DFT results

At the HSE06 level, grossite calcium dialuminate shows a volume of the unit cell of 597.1 Å³ and a number of formula units Z of 4. At the r2SCAN level, orthorhombic Mn3ScN3 (Cmcm) shows a unit-cell volume of 318.1 Å³ and a number of formula units Z of 4. According to LDA, Ba2ZrTiO6 (Fm-3m) has a unit cell volume of 527.3 Å³ and a number of atoms in the cell of 40. According to PET-OMat-S (machine-learned potential), orthorhombic ordered Sc0.625Ga0.375N (C222) has a cell volume of 351.3 Å³, a number of atoms in the cell of 32 and a volume per atom of 10.98 Å³.